DFT results

Hf$_{3}$Zr$_{3}$ZnBi$_{2}$ [P$\bar{6}$2m] by DFT-r2SCAN -> mean Bader charge (Hf) 0.78 e, mean Bader charge (Zr) 0.98 e, mean Bader charge (Zn) -1.87 e, mean Bader charge (Bi) -1.70 e
a-GeAsSbSe (atomic ratio Ge:As:Sb:Se = 27:9:11:53) by DFT-HSE06 (remark: a learned potential made the glass) -> calculated gap without tail states 1.928 eV
Nb$_{3}$S$_{4}$ [P$\bar{3}$m1] by vdW-DF -> density of states within about 0.2 eV of the Fermi level 0.340 states/eV per atom
ordered Ga$_{0.875}$Al$_{0.125}$P [F$\bar{4}$3m], point defect Si$_{Al}$ by r²SCAN with HSE06 band edges -> transition level above valence band (+1/0) 2.23 eV, transition level below conduction band (+1/0) 0.04 eV
Hf$_{3}$Ge$_{3}$N$_{8}$ [R$\bar{3}$m], -1.5% biaxial strain in the (11-20) plane by DFT-PBEsol -> lowest optical phonon at the zone centre (negative if imaginary) 82.42 cm⁻¹, mean electronic relative permittivity 8.598, long-wavelength refractive index (mean over directions) 2.932
R-3m KErS2(0001) on Pmn21 Ag3AsS4(010) by r²SCAN+rVV10 with HSE06 band edges (remark: 4f levels left out) -> valence offset (film less substrate) 1.18 eV, conduction offset (film less substrate) 2.79 eV
ZrMnAs [Pnma] by DFT-r2SCAN -> net moment 0.00 μB per atom
Pt$_{6}$Pd$_{2}$B [Fm$\bar{3}$m], point defect Cu$_{Pt}$, 1 in 24 by DFT-r2SCAN -> lattice constant a 8.049 Å, mean distance from the doped site to its nearest neighbour 2.110 Å, change in volume per atom -0.628 %
BiB2O4F [P32], (10-10) surface, ending in O over BiF (out of BiF2) and B and, on the other side, ending in F (out of BiF2) over O and Bi by DFT-r2SCAN -> mean surface energy 0.80 J/m², filled surface states above valence top 0.72 eV, empty surface states below conduction bottom 1.26 eV, mean tensile surface stress averaged over directions 1.4 N/m
ZrTeS$_{4}$ [P2/m], +3.6% shear strain between [100] and [010] by r²SCAN+D3(BJ) -> lowest optical phonon at the zone centre (negative if imaginary) 25.01 cm⁻¹
NaUO$_{2}$Cl$_{2}$ [Amm2] by DFT-HSE06 -> sizes of the largest moments within atomic spheres (U) 0.88 μB
Nb6VPt [Pm-3] by DFT-r2SCAN -> states at the Fermi level 0.98 per eV per atom